Computed values

crystal	space group	case	method	remark	result
Ca2CoPt3	C2/m	-	PBEsol	-	lattice constant a 8.816 Å; unit-cell parameter b 5.409 Å; length of lattice vector c 5.160 Å; calculated density 11.55 g/cc; ⟨dNN⟩ 2.722 Å; conventional unit cell angle β 122.2 deg
In2Al5P3As4	R3m	-	SCAN+rVV10	-	formation energy from the elements -0.5 eV atom⁻¹
W3Mo2Ni	Amm2	(110) surface, 7.8 Å film	r2SCAN+rVV10	-	surface formation energy 3.5 J/m2
BaMgAsF	P4/nmm	at 300 K	r2SCAN	-	50% thermal conductivity accumulation frequency at 100 nm grain size 77 cm⁻¹; 90% thermal conductivity accumulation frequency at 100 nm grain size 241 cm⁻¹
Cu2InBTe4	I-4	-	PBEsol	doubtful	static k value 15
2-MnP4	P-1	Si on P's site, site 2i at 0.4 0.3 0.96	r2SCAN with HSE06 band edges	-	acceptor ionization energy (1-/0) 0.03 eV; Ec − ε(1-/0) 1.50 eV
Os(0001)/NaScO2(0001) stack	-	-	r2SCAN+rVV10	-	shortest nearest-neighbor distance across the interface 2.99 Å; interface dipole 3.37 eV
ZrTiIr	Pnma	-	r2SCAN	-	D(EF) 0.75 per eV per atom
InTe (indium monotelluride)	R3m	-	r2SCAN	-	refractive index for light polarized perpendicular to the c axis 2.962; refractive index for polarisation parallel to the c-axis 2.853
Hf3TiC4	Cmmm	-	PBEsol	-	elastic Debye temperature θD 592.8 K
CdSb	Pbca	-	r2SCAN+rVV10	-	cadmium 4d occupation number per atom 10; occupied Cd 4d band center relative to the valence band maximum -9.20 eV; antimony 5s occupation number per atom 1.8; occupied Sb 5s band center relative to the valence band maximum -9.47 eV; antimony 5p occupation number per atom 4.1; occupied Sb 5p band center relative to the valence band maximum -2.69 eV
HfTa2Nb3	P4/mmm	-	r2SCAN	-	bare intraband plasma frequency ħω_p 6.54 eV; minimum Drude plasma frequency over polarization directions 4.83 eV; lowest volume plasmon energy Ep 13.47 eV; quasi-static Q_LSPR (−ε1/ε2) at 633 nm 0.60; solar absorptance of an opaque sample 31 %; VLT (10 nm film) 35 %
Chevrel phase CeMo6S8	-	-	r2SCAN	-	calculated density 5.79 g/cc
(101)-oriented Mn3FeCo4 surface	P4/mmm	top layer a half-occupied layer of Fe, then Co	r2SCAN	-	workfunction 3.9 eV
CaRh2Sn	Fm-3m	-	r2SCAN	without LO-TO splitting	maximum zone-center phonon frequency (no LO-TO splitting) 257 cm⁻¹
Hf3Se	Cmcm	-	PBEsol	-	cell volume per atom 19 Å^3/atom
AgPd3S4	P2/m	-	r2SCAN	-	calculated density 6.31 g/cc; cohesive energy Ec 3.73 eV atom⁻¹; DOS at EF 0.284 per eV per atom
BaHgSe2	Pmc21	K on Ba's site, site 2a at 0 0.39 0.32, in the growth that favours it most	r2SCAN+rVV10 with HSE06 band edges	-	E_f(q = +1, EF = E_VBM) 0.81 eV; E_f(q = 0, EF = E_VBM) 0.76 eV; E_f(q = -1, EF = E_VBM) 0.82 eV
Cs2Ag2SnS4	P42/mcm	-	r2SCAN+rVV10	-	electric field gradient (EFG) Vzz at tin nuclei -1.71 ×10²¹ V/m²; quadrupole asymmetry parameter for tin 0.00; electric field gradient (EFG) Vzz at sulfur nuclei 10.6 ×10²¹ V/m²; quadrupole asymmetry parameter for sulfur 0.70; abs(CQ) for S 17.7 MHz; highest-frequency S NQR line 9.56 MHz
Rb4Hf3S14	C2/c	-	r2SCAN+rVV10	-	calculated bandgap energy 2.2 eV
ScZr2Zn	Immm	-	r2SCAN	-	ε2 at 0.5 eV excluding the intraband (Drude) term 70; ε2 at 0.75 eV excluding the intraband (Drude) term 34; ε2 at 1 eV excluding the intraband (Drude) term 28; ε2 at 1.25 eV excluding the intraband (Drude) term 31; ε2 at 1.5 eV excluding the intraband (Drude) term 30; ε2 at 2 eV excluding the intraband (Drude) term 22
BaMgInAl2	Imm2	-	r2SCAN	-	lightness (L*) 80; CIELAB a* 3; CIELAB b* -3; CIELAB chroma C* 4
Li3Cr3GeO8	R-3m	-	r2SCAN + spin-orbit coupling	-	local orbital moment on Cr with [−0.07 −0.14 1] as the spin quantisation axis -0.025 Bohr magnetons; local orbital moment on Cr with [0.50 1 0.02] as the spin quantisation axis -0.022 Bohr magnetons
Ba4Zr3O10	I4/mmm	-	SCAN	-	average electron effective mass 0.54 m₀
TiAl3 (titanium trialuminide)	P-1	-	BEEF-vdW	-	cell volume per atom 16 Å^3/atom
RuZnP	Pnma	-	r2SCAN	-	minimum Ru–P interatomic distance 2.30 Å; minimum Zn–P interatomic distance 2.57 Å
Sr3La2Co4FeO15	P1	-	r2SCAN+U	-	formation energy from the elements -2.2 eV atom⁻¹
Fe3Ni5	Cmmm	-	r2SCAN	-	cell volume per atom 11 Å^3/atom
Ba2MgPd3Sn4	P-4m2	-	r2SCAN	-	maximum ρλ over the transport axes 32.6 ×10⁻¹⁶ Ω m²
Rb2NaRhCl6	P-3m1	-	r2SCAN+rVV10	-	√⟨u_c²⟩ of Rb at 298 K 0.210 Å; u_rms,⊥c(Rb, 298 K) 0.163 Å; √⟨u_c²⟩ of Na at 298 K 0.158 Å; u_rms,⊥c(Na, 298 K) 0.169 Å; √⟨u_c²⟩ of Rh at 298 K 0.158 Å; u_rms,⊥c(Rh, 298 K) 0.113 Å
IrSn4	P3121	-	r2SCAN	-	maximum ρλ over the transport axes 84.0 ×10⁻¹⁶ Ω m²
CaMgIn3	I-4m2	-	r2SCAN	-	lightness (L*) 82; CIELAB a* 2; CIELAB b* -3; CIELAB chroma C* 3